Simulation summary

Mg2AlO2(BO3) [Pbam], (201)-oriented surface / r2SCAN+rVV10 / valence band maximum below the vacuum level: 5.5 eV
Cd4As2I3 [Pa-3] / HSE06, corrected for spin-orbit coupling / formation enthalpy: -0.4 eV/atom
Tl2ZrF6 [P-3m1], +3% biaxial strain in the (0001) plane, other dimensions held / HISS / calculated electronic band gap: 6.5 eV
Ca3MgAu2 intermetallic [Immm] / DFT (r2SCAN) / Fermi-level DOS projected onto Ca 3d orbitals (per eV per Ca atom): 0.54 / Fermi-level DOS projected onto Au 5d orbitals (per eV per Au atom): 0.031
Sb2(HPO3)3 [P-1] / DFT (r2SCAN) / electron band mass: 2.60 m_0
TiCoCuZn [F-43m] / r2SCAN + SOC / orbital magnetic moment of cobalt with spins along c: 0.052 Bohr magnetons / Co orbital moment for magnetization along the a axis: 0.053 Bohr magnetons
strontium indium selenide (Sr5InSe6) [C2/m] / r2SCAN+rVV10 shifted to the HSE06 gap / refractive index extrapolated to infinite wavelength: 2.70 / ε_inf: 7.31 / refractive index at a wavelength of 589 nm: 2.77 / optical birefringence (λ → ∞): 0.405 / Δn(589 nm): 0.096 / threshold energy for direct absorption of 1 per micrometer: 0.69 eV
Cr2C [P-31m] / DFT (r2SCAN) / C11: 326 GPa / C12: 82.8 GPa / C13: 79.6 GPa / C33: 284 GPa / C44: 134 GPa / C15: -13.1 GPa
KMn(CO3)F [P-6c2] / r2SCAN+U / largest magnetic moment from the spin density integrated over an atomic sphere: 4.21 Bohr magnetons / relative energy of the lowest-lying non-altermagnetic spin structure (lowest altermagnet taken as zero): -2.8 meV per magnetic atom
MgYAu2 [P63/mmc] / DFT (PBEsol) / elastic modulus C33: 167.8 GPa / elastic modulus C44: 32.64 GPa / ν (Hill average): 0.338 / longitudinal wave velocity of the polycrystalline aggregate: 3.739 km/s / isotropic aggregate VS: 1.848 km/s / Debye characteristic temperature from elastic data: 225.4 K
HfRh [Pm-3m], (221) surface / DFT (r2SCAN) / specific surface energy: 1.8 J m⁻²
MgCd3Ta2Pd18 intermetallic [I4mm] / DFT (r2SCAN) / density of states N(E) averaged over approximately EF ± 0.4 eV: 0.638 states/eV per atom